C12H12N2O6 (P-1) | r2SCAN+rVV10 | 2p-projected electron count per N site in the occupied bands: 3.6 | occupied N 2p band centre relative to the VBM: -6.56 eV
Ag3ZrF8 (Pm-3m) | r2SCAN meta-GGA | 4d-projected electron count per Ag site in the occupied bands: 9.7 | normalized first moment of the occupied Ag 4d projected density of states about EF: -1.12 eV | 4d-projected electron count per Zr site in the occupied bands: 1.4 | normalized first moment of the occupied Zr 4d projected density of states about EF: -4.98 eV | 2p-projected electron count per F site in the occupied bands: 5.6 | normalized first moment of the occupied F 2p projected density of states about EF: -3.82 eV
Cs3KCd2F9 (No. 164) | r2SCAN meta-GGA | 2p-projected electron count per F site in the occupied bands: 5.7 | normalized first moment of the occupied F 2p projected density of states about EF: -1.56 eV
BaCuPaSe4 (P21/m) | r2SCAN+rVV10 | 5p-projected electron count per Ba site in the occupied bands: 6.0 | occupied Ba 5p band centre relative to the VBM: -13.57 eV | 3d-projected electron count per Cu site in the occupied bands: 9.6 | occupied Cu 3d band centre relative to the VBM: -2.63 eV | 6d-projected electron count per Pa site in the occupied bands: 2.7 | 5f-projected electron count per Pa site in the occupied bands: 1.7
Ti4Nb4Mo3 (No. 12) | r2SCAN meta-GGA | 3d-projected electron count per Ti site in the occupied bands: 2.8 | normalized first moment of the occupied Ti 3d projected density of states about EF: -1.37 eV | 4d-projected electron count per Nb site in the occupied bands: 4.3 | normalized first moment of the occupied Nb 4d projected density of states about EF: -1.85 eV | 4d-projected electron count per Mo site in the occupied bands: 5.3 | normalized first moment of the occupied Mo 4d projected density of states about EF: -1.98 eV
Ti2Ni2Sb (P4/mbm) | r2SCAN meta-GGA | 5p-projected electron count per Sb site in the occupied bands: 3.7 | normalized first moment of the occupied Sb 5p projected density of states about EF: -4.57 eV
C20H18N4NiO6 (P-1) | r2SCAN+rVV10 | 2p-projected electron count per N site in the occupied bands: 3.4 | occupied N 2p band centre relative to the VBM: -5.46 eV | 1s-projected electron count per H site in the occupied bands: 0.6 | occupied H 1s band centre relative to the VBM: -6.52 eV | 3d-projected electron count per Ni site in the occupied bands: 8.2 | occupied Ni 3d band centre relative to the VBM: -1.33 eV
K2ZnO2 (No. 72) | r2SCAN meta-GGA | 3p-projected electron count per K site in the occupied bands: 6.0 | occupied K 3p band centre relative to the VBM: -13.24 eV | 3d-projected electron count per Zn site in the occupied bands: 10 | occupied Zn 3d band centre relative to the VBM: -4.74 eV | 2p-projected electron count per O site in the occupied bands: 5.4 | occupied O 2p band centre relative to the VBM: -1.43 eV
EuTiO3Cl (No. 12) | r2SCAN meta-GGA | 5d-projected electron count per Eu site in the occupied bands: 1.2 | occupied Eu 5d band centre relative to the VBM: -2.74 eV | 4f-projected electron count per Eu site in the occupied bands: 6.2 | occupied Eu 4f band centre relative to the VBM: -0.91 eV | 3d-projected electron count per Ti site in the occupied bands: 1.9 | occupied Ti 3d band centre relative to the VBM: -3.11 eV
LaCo2B2C (No. 139) | r2SCAN meta-GGA | 2p-projected electron count per B site in the occupied bands: 2.6 | normalized first moment of the occupied B 2p projected density of states about EF: -3.98 eV | 2p-projected electron count per C site in the occupied bands: 3.3 | normalized first moment of the occupied C 2p projected density of states about EF: -4.37 eV
Sr2Ir3AuGa4 (No. 115) | r2SCAN meta-GGA | 4p-projected electron count per Ga site in the occupied bands: 2.2 | normalized first moment of the occupied Ga 4p projected density of states about EF: -3.42 eV
Y3CoBi (No. 11) | r2SCAN+rVV10 | 4d-projected electron count per Y site in the occupied bands: 2.1 | normalized first moment of the occupied Y 4d projected density of states about EF: -1.80 eV | 3d-projected electron count per Co site in the occupied bands: 7.8 | normalized first moment of the occupied Co 3d projected density of states about EF: -2.09 eV | 6s-projected electron count per Bi site in the occupied bands: 1.6 | normalized first moment of the occupied Bi 6s projected density of states about EF: -11.46 eV
FeRhIr3B3 (No. 47) | r2SCAN meta-GGA | 2p-projected electron count per B site in the occupied bands: 2.4 | normalized first moment of the occupied B 2p projected density of states about EF: -5.34 eV
YMgRu (No. 189) | r2SCAN meta-GGA | 4d-projected electron count per Y site in the occupied bands: 2.1 | normalized first moment of the occupied Y 4d projected density of states about EF: -1.81 eV | 4d-projected electron count per Ru site in the occupied bands: 7.9 | normalized first moment of the occupied Ru 4d projected density of states about EF: -1.36 eV
Sc3Pd2Al7 (No. 166) | r2SCAN meta-GGA | 3d-projected electron count per Sc site in the occupied bands: 1.8 | normalized first moment of the occupied Sc 3d projected density of states about EF: -1.49 eV | 4d-projected electron count per Pd site in the occupied bands: 9.4 | normalized first moment of the occupied Pd 4d projected density of states about EF: -3.91 eV | 3p-projected electron count per Al site in the occupied bands: 2.4 | normalized first moment of the occupied Al 3p projected density of states about EF: -3.42 eV
Gd2Ni2Sn (Cmmm) | r2SCAN meta-GGA | 5d-projected electron count per Gd site in the occupied bands: 2.3 | normalized first moment of the occupied Gd 5d projected density of states about EF: -2.36 eV | 4f-projected electron count per Gd site in the occupied bands: 7.1 | normalized first moment of the occupied Gd 4f projected density of states about EF: -5.13 eV | 3d-projected electron count per Ni site in the occupied bands: 8.9 | normalized first moment of the occupied Ni 3d projected density of states about EF: -1.87 eV
TbCo4B4 (P42/nmc) | r2SCAN meta-GGA | 5d-projected electron count per Tb site in the occupied bands: 2.3 | normalized first moment of the occupied Tb 5d projected density of states about EF: -3.80 eV | 3d-projected electron count per Co site in the occupied bands: 7.8 | normalized first moment of the occupied Co 3d projected density of states about EF: -2.41 eV | 2p-projected electron count per B site in the occupied bands: 2.6 | normalized first moment of the occupied B 2p projected density of states about EF: -4.50 eV
Mg2Rh5ZnSi2 (No. 127) | r2SCAN meta-GGA | 4d-projected electron count per Rh site in the occupied bands: 8.6 | normalized first moment of the occupied Rh 4d projected density of states about EF: -2.80 eV | 3d-projected electron count per Zn site in the occupied bands: 10 | normalized first moment of the occupied Zn 3d projected density of states about EF: -7.13 eV | 3p-projected electron count per Si site in the occupied bands: 2.8 | normalized first moment of the occupied Si 3p projected density of states about EF: -4.76 eV
Rb3Y2PuSe6 (No. 12) | r2SCAN+rVV10 | 4p-projected electron count per Rb site in the occupied bands: 6.0 | occupied Rb 4p band centre relative to the VBM: -11.31 eV | 4d-projected electron count per Y site in the occupied bands: 1.7 | 6d-projected electron count per Pu site in the occupied bands: 2.0 | 5f-projected electron count per Pu site in the occupied bands: 5.3 | occupied Pu 5f band centre relative to the VBM: -0.57 eV
Y3MgN (No. 167) | r2SCAN meta-GGA | 4d-projected electron count per Y site in the occupied bands: 2.0 | normalized first moment of the occupied Y 4d projected density of states about EF: -1.38 eV | 2p-projected electron count per N site in the occupied bands: 4.2 | normalized first moment of the occupied N 2p projected density of states about EF: -3.50 eV
Pt6AgZn10 (No. 162) | r2SCAN meta-GGA | 5d-projected electron count per Pt site in the occupied bands: 9.4 | normalized first moment of the occupied Pt 5d projected density of states about EF: -3.34 eV | 4d-projected electron count per Ag site in the occupied bands: 9.9 | normalized first moment of the occupied Ag 4d projected density of states about EF: -4.87 eV | 3d-projected electron count per Zn site in the occupied bands: 10 | normalized first moment of the occupied Zn 3d projected density of states about EF: -7.45 eV
LaPdPtIn (No. 160) | r2SCAN meta-GGA | 5d-projected electron count per Pt site in the occupied bands: 9.0 | normalized first moment of the occupied Pt 5d projected density of states about EF: -3.27 eV | 5s-projected electron count per In site in the occupied bands: 1.2 | normalized first moment of the occupied In 5s projected density of states about EF: -6.24 eV | 5p-projected electron count per In site in the occupied bands: 2.0 | normalized first moment of the occupied In 5p projected density of states about EF: -3.03 eV
VNi9Ga2 (P4/mmm) | r2SCAN meta-GGA | 4p-projected electron count per Ga site in the occupied bands: 2.5 | normalized first moment of the occupied Ga 4p projected density of states about EF: -4.38 eV
Zr3Ni4As4 (I-42m) | r2SCAN meta-GGA | 4d-projected electron count per Zr site in the occupied bands: 3.1 | occupied Zr 4d band centre relative to the VBM: -2.75 eV | 3d-projected electron count per Ni site in the occupied bands: 8.9 | occupied Ni 3d band centre relative to the VBM: -2.06 eV | 4s-projected electron count per As site in the occupied bands: 1.6 | occupied As 4s band centre relative to the VBM: -11.38 eV